Simulation summary

formula, space group, theory, remark, result
Sr4V2O21Se6, "Fdd2, no. 43", r2SCAN shifted to the HSE06 gap, -, long-wavelength refractive index 1.89; ε_∞ 3.56; n at 589 nm 1.93; long-wavelength Δn 0.012; optical birefringence at 589 nm 0.019; Abbe no. 29
"interface of InxGa1−xAs (x = 0.9375) with AlAs1−xSbx (x = 0.875), pseudomorphic on GaSb(001)", -, HSE06 + spin-orbit coupling, -, CBM of AlAs0.125Sb0.875 relative to In0.9375Ga0.0625As 1.380 eV; VBM of In0.9375Ga0.0625As relative to AlAs0.125Sb0.875 -0.112 eV; calculated band gap of In0.9375Ga0.0625As 0.241 eV; calculated band gap of AlAs0.125Sb0.875 1.508 eV
Zr2TaC3, I4/mmm, r²SCAN, -, calculated energy gap including spin-orbit interaction 0.00 eV
Ca2Pd3PtSn4 intermetallic, "P-4m2, no. 115", r²SCAN, -, unscreened free-electron (Drude) plasma energy 5.11 eV; minimum unscreened plasma energy over polarizations 3.34 eV; energy of the lowest plasmon mode 12.03 eV; plasmonic figure of merit −ε′/ε″ at 633 nm 1.2; solar energy absorption of an opaque layer 32 %; light transmittance τ_v of a 10 nm layer 45 %
C11H16N6O6, P-1, r2SCAN+rVV10, -, electron band mass 12.00 m_0
Ti3Fe2Ga3 intermetallic, "P-62m, no. 189", BEEF-vdW, -, density of states N(E) averaged over approximately E_F ± 0.4 eV 0.747 states/eV per atom
V6MoRh, Cmmm, r²SCAN, -, heat of formation -0.23 eV atom⁻¹
HfPdGe, P21/m, r²SCAN, "metallic, and in good metals electrons carry most of the heat", B/G 2.05; longitudinal sound velocity v_L 4.86 km s⁻¹; transverse sound velocity 2.65 km s⁻¹; average sound velocity 2.95 km s⁻¹; T_Debye 343 K; minimum lattice thermal conductivity 0.86 W/(m·K)